formula	symmetry	case	method	result
Cu5NiPt4	C2/m	(110) slab, slab thickness = 10.9 Å	optPBE-vdW	calculated energy band gap 0.0 eV
Mg2ZnS3	Cc	-	hybrid DFT (HSE06)	highest principal lattice thermal conductivity at 300 K from the Peierls–Boltzmann equation with the HSE06 hybrid functional 13.94 W m⁻¹ K⁻¹
LiCu3TiS4	P-43m	-	hybrid DFT (HSE06)	lowest zone-center optical phonon frequency (negative if imaginary) 79.93 1/cm
Ti3MnCu2Se8	R-3m	-	DFT (r2SCAN)	incompressibility 76 GPa